DFT results

PBE predicts that TaIrZn in #194 has a calculated density of 15.87 g/cm3, a cohesive energy of 5.87 eV per atom and a DOS at the Fermi level of 0.49 per eV per atom.
r2SCAN predicts that Li7Rh in P4/mmm has a calculated density of 1.91 g/cm3, a ΔE vs. competing phases of 36 meV per atom, a cohesive energy of 2.07 eV per atom and a DOS at the Fermi level of 0.30 per eV per atom.